Simulation summary

We ran r²SCAN+rVV10 on a (001) slab of GeSeS (P21/c) and found that its surface ionization energy is 6.24 eV.
We ran r²SCAN on the (310) surface of NiCoCr4S8 (F-43m) (ending in half a plane of Cr2S4 over 2 S, from the bulk band edges) and found that its surface ionization energy is 5.84 eV.
We ran HSE06 on a (011) slab of monoclinic wolframite-type cupric tungstate (O termination above Cu, from the bulk band edges) and found that its surface ionization energy is 7.55 eV.
We ran HISS on a (010) slab of Ge3Se2Te (P21/m) (slab thickness = 4.0 Å) and found that its surface ionization energy is 5.67 eV.